CsTlIrF₆ (space group P312, No. 149) / r²SCAN / net magnetization: 0.0 μB per atom
HfZrBiSb (space group P3̄m1, No. 164) / r2SCAN+rVV10 / CIE L*: 73 / a* (CIELAB colour): 3 / b* value: -1 / C*: 3
TlNiAsBr₆ (space group P312, No. 149) / r2SCAN+U+rVV10 / magnitude of C_Q(Br): 198 MHz / highest Br NQR frequency: 107 MHz
CuInS₂(110) (I4̄2d) with a Cu₃NbSe₄(110) (P4̄3m) overlayer / r2SCAN+rVV10 / work of separation: 0.718 J/m² / closest atomic contact across the interface: 2.18 Å / interface dipole (ID): -0.196 eV
Ni4PdAl5 (space group P4/mmm) / r²SCAN / plasma energy ħω_p: 6.71 eV / rms electron group velocity at E_F: 7.45 ×10⁵ m/s / λ × ρ_0: 8.33 ×10⁻¹⁶ Ω m² / smallest principal plasma frequency: 6.19 eV / largest intraband plasma frequency: 6.95 eV / ρ_0λ along the best axis: 7.78 ×10⁻¹⁶ Ω m²
Ni₆RhCu (space group Fmmm, No. 69) / r²SCAN / calculated electronic band gap: 0.0 eV
Fr4HgP2 (space group R-3m) / r2SCAN+rVV10 / cell volume per atom: 46 Å³ per atom
Si₇C (space group P4̄3m, No. 215) / r²SCAN / ΔE_f: 0.2 eV/atom